Calculated properties

* 1T-zirconium ditelluride: r2SCAN+rVV10 energy barrier for interlayer sliding 3.77 meV Å⁻², sliding energy barrier (higher value if there are two interlayer gaps) 3.77 meV Å⁻²